When rhombohedral Sc2B2AlN5 (#160) is calculated with optB88-vdW, the conventional cell volume (hexagonal axes, 30 atoms) is 254.1 Å³.
We ran PET-OMat-S (machine-learned potential) on HfSe (P-6m2) and found that its conventional cell volume is 38.90 Å³, its number of atoms in the cell is 2 and its volume per atom is 19.45 Å³.
We ran SevenNet-0 (machine-learned potential) on AlTaO4 (Cmmm) and found that its conventional cell volume (Z = 2) is 127.1 Å³.
When triclinic Hf3STe2Se3 (#1) is calculated with rVV10, the conventional cell volume (Z = 1) is 248.9 Å³.
We ran r2SCAN on orthorhombic BaHfWO6 (#62) and found that its conventional cell volume (36 atoms) is 587.9 Å³.
When CuAlSeS (I212121) is calculated with r²SCAN+rVV10, the conventional cell volume is 315.4 Å³, the number of formula units Z is 4 and the volume per atom is 19.71 Å³.
We ran r2SCAN on TiPtSi (Pnma) and found that its conventional cell volume (Z = 4) is 177.0 Å³.
We ran r²SCAN+rVV10 on SrMgPdSi2 (I-4m2) and found that its conventional cell volume (10 atoms) is 195.9 Å³ and its volume per atom is 19.59 Å³.
We ran HSE06 on Cd3NbAu4 (P4/mmm) and found that its conventional cell volume (Z = 1) is 147.7 Å³ and its volume per atom is 18.46 Å³.
When tetragonal ordered Cd0.5Hg0.5Se (#122) is calculated with r2SCAN, the conventional cell volume is 468.1 Å³ and the number of atoms in the cell is 16.
When monoclinic SrMg5Se6 (#12) is calculated with PET-OMAD-S+D3(BJ) (machine-learned potential), the conventional cell volume (24 atoms) is 501.2 Å³.
We ran r²SCAN+rVV10 on trigonal CaZn2Sb2 (#164) and found that its conventional cell volume (Z = 1) is 125.5 Å³.
We ran r²SCAN+D3(BJ) on SnAu2H8 (P-1) and found that its conventional cell volume is 122.4 Å³, its number of atoms in the cell is 11 and its volume per atom is 11.13 Å³.
When monoclinic ThSiO4 (#14) is calculated with r2SCAN, the conventional cell volume is 298.6 Å³ and the number of atoms in the cell is 24.
We ran LDA on Mg2Pb5S5Se2 (Cm) and found that its conventional cell volume is 666.4 Å³ and its number of atoms in the cell is 28.
When rhombohedral Y2Os3Cu (#166) is calculated with r2SCAN, the conventional cell volume (hexagonal axes) is 314.8 Å³ and the number of atoms in the cell is 18.
We ran r2SCAN on trigonal CuInSe2 (#156) and found that its conventional cell volume is 98.48 Å³ and its number of formula units Z is 1.
We ran r2SCAN on tetragonal ZrTiN2 (#123) and found that its conventional cell volume is 43.81 Å³, its number of formula units Z is 1 and its volume per atom is 10.95 Å³.
We ran PBEsol on monoclinic Co3Ir3Cu2Al6 (#6) and found that its conventional cell volume is 183.4 Å³, its number of atoms in the cell is 14 and its volume per atom is 13.10 Å³.
We ran r²SCAN+rVV10 on monoclinic RuPoBr6 (#5) and found that its conventional cell volume (16 atoms) is 491.0 Å³.
When tetragonal Na2ZnGe2Se6 (#140) is calculated with PBEsol, the conventional cell volume is 1117 Å³, the number of formula units Z is 4 and the volume per atom is 25.38 Å³.
When tetragonal TlBi (#123) is calculated with PBE+D3(BJ), the conventional cell volume is 61.08 Å³ and the number of formula units Z is 1.
We ran r2SCAN on tetragonal Au2HgSiTe4 (#121) and found that its conventional cell volume is 495.3 Å³, its number of formula units Z is 2 and its volume per atom is 30.96 Å³.
When hexagonal Ni4AlAs3 (#187) is calculated with PBEsol, the conventional cell volume (Z = 1) is 110.0 Å³ and the volume per atom is 13.76 Å³.